{"formula": "Mg1 Se8 Ta4", "sg": "No. 194", "xc": "r2SCAN meta-GGA", "energy above hull [meV/atom]": 0.0, "cohesive energy [eV/atom]": 5.17, "states at Fermi level [per eV per atom]": 0.22, "unenhanced Sommerfeld coefficient [mJ/(mol K²)]": 6.8, "density [g/cm³]": 8.12, "formation energy with spin-orbit coupling [eV/atom]": -1.034}
{"formula": "U3Al2Si3", "sg": "I4cm", "xc": "r2SCAN meta-GGA", "energy above hull [meV/atom]": 7, "cohesive energy [eV/atom]": 5.07, "states at Fermi level [per eV per atom]": 0.62, "unenhanced Sommerfeld coefficient [mJ/(mol K²)]": 11.76, "density [g/cm³]": 8.54, "formation energy with spin-orbit coupling [eV/atom]": -0.386}
{"formula": "RhV2Te6", "sg": "C2/m", "xc": "r2SCAN+rVV10", "energy above hull [meV/atom]": 107, "cohesive energy [eV/atom]": 3.83, "states at Fermi level [per eV per atom]": 0.24, "unenhanced Sommerfeld coefficient [mJ/(mol K²)]": 5.22, "density [g/cm³]": 7.01, "formation energy with spin-orbit coupling [eV/atom]": -0.414}
{"formula": "Ag1 Au6", "sg": "No. 148", "xc": "r2SCAN meta-GGA", "energy above hull [meV/atom]": 30, "cohesive energy [eV/atom]": 3.35, "states at Fermi level [per eV per atom]": 0.27, "unenhanced Sommerfeld coefficient [mJ/(mol K²)]": 4.41, "density [g/cm³]": 17.39, "formation energy with spin-orbit coupling [eV/atom]": -0.004}
{"formula": "wurtzite HgSe", "xc": "r2SCAN+rVV10", "energy above hull [meV/atom]": 29, "cohesive energy [eV/atom]": 1.95, "states at Fermi level [per eV per atom]": 0.007, "unenhanced Sommerfeld coefficient [mJ/(mol K²)]": 0.032, "density [g/cm³]": 8.00, "formation energy with spin-orbit coupling [eV/atom]": -0.237, "lab value": "HgSe (F-43m): cohesive energy 1.82 eV per atom (298 K); HgSe (cubic, F-43m): density 8.21 g/cm³ (298 K); HgSe (sphalerite, F-43m): formation enthalpy -58.6 kJ/mol"}
{"formula": "Ca7 N2 Pb1 Tl2", "sg": "No. 65", "xc": "r2SCAN meta-GGA", "energy above hull [meV/atom]": 0.0, "cohesive energy [eV/atom]": 3.44, "states at Fermi level [per eV per atom]": 0.39, "unenhanced Sommerfeld coefficient [mJ/(mol K²)]": 11.2, "density [g/cm³]": 5.23, "formation energy with spin-orbit coupling [eV/atom]": -0.868}
{"formula": "Se8 Ti1 V3", "sg": "No. 166", "xc": "r2SCAN+rVV10", "energy above hull [meV/atom]": 16, "cohesive energy [eV/atom]": 4.40, "states at Fermi level [per eV per atom]": 0.22, "unenhanced Sommerfeld coefficient [mJ/(mol K²)]": 6.1, "density [g/cm³]": 5.40}
{"formula": "Al2 Zn3", "sg": "No. 166", "xc": "r2SCAN meta-GGA", "energy above hull [meV/atom]": 28, "cohesive energy [eV/atom]": 2.29, "states at Fermi level [per eV per atom]": 0.26, "unenhanced Sommerfeld coefficient [mJ/(mol K²)]": 3.05, "density [g/cm³]": 5.50}